Li2CaNiH8 in P-3m1; r²SCAN; distance to the next valence band 2.52 eV
SnInRhSr in R3m, no. 160; r²SCAN; formation energy -0.6 eV per atom
Al3InAs2Sb2 in R3m, no. 160; LDA; volume 27 Å³ per atom
open-framework Si (Si24) in Cmcm, no. 63, (010) surface, terminated by half a plane of Si over Si and, on the other side, terminated by half a plane of Si over Si and Si; r²SCAN; mean surface energy 1.47 J/m²; empty surface states below conduction bottom 0.41 eV; mean tensile surface stress averaged over directions 1.5 N/m [lab value: Si (Fd-3m): surface energy = 1.24 J/m²]
Pnma TiB(101) on Pmmn Cu3Sn(021); r²SCAN+rVV10; work of separation 3.37 J/m²; shortest distance across 2.16 Å; contact potential -0.60 eV
PtSc6As2S3 in C2/m, no. 12; r²SCAN; shear modulus 53.7 GPa; Young's modulus 136 GPa; Poisson ratio 0.26; density 5.14 g/cm³; hydrostatic bulk modulus 95.4 GPa; universal anisotropy index 0.62
InLu3C in P6_3/mmc, no. 194; r²SCAN; formation energy -0.6 eV per atom
C12H12N10NiO4S2 in P-1; r²SCAN+rVV10; field gradient Vzz (Ni) -2.82 ×10²¹ V/m²; field gradient's asymmetry (Ni) 0.67; quadrupole coupling size (Ni) 11.1 MHz; highest NQR line (Ni) 5.93 MHz; field gradient Vzz (S) 21.4 ×10²¹ V/m²; field gradient's asymmetry (S) 0.05
Ima2 Sr2In2O5(100) on Fm-3m ThO2(110); r²SCAN+rVV10; shortest distance across 2.09 Å
AlCo2Ho2 in Immm, no. 71; r²SCAN; quadrupole coupling size (Al) 9.24 MHz; highest NQR line (Al) 2.53 MHz
Li3Ti5O8 in C2; r²SCAN; density 4.54 g/cm³; energy above competing phases 43 meV/atom; cohesive energy 5.99 eV/atom; states at Fermi level 0.26 per eV per atom
defect chalcopyrite Al2HgSe4 in I-4, no. 82, Mn incorporated on the Al sublattice (Mn_Al), 2c lattice site at (0, 0.5, 0.25) in reduced coordinates; HSE06; transition level above valence band (+1/0) 0.25 eV; transition level below conduction band (+1/0) 2.16 eV; transition level above valence band (0/-1) 0.61 eV; transition level below conduction band (0/-1) 1.80 eV